First-principles data

D022 VAl3 | MS-B86bl | conventional cell volume 118.1 Å³ | number of formula units Z 2
triclinic AgP2F12 in P-1 | rVV10 | conventional cell volume 187.5 Å³ | number of formula units Z 1 | volume per atom 12.50 Å³